Calculated properties

PBEsol predicts that Al2NP (space group R-3m) has a cell volume (hexagonal axes, 12 atoms) of 141.9 Å³ and a volume per atom of 11.82 Å³.

SevenNet-l3i5 (machine-learned potential) predicts that tetragonal Ba2AgO4 (space group I4/mmm) has a unit cell volume (14 atoms) of 238.7 Å³.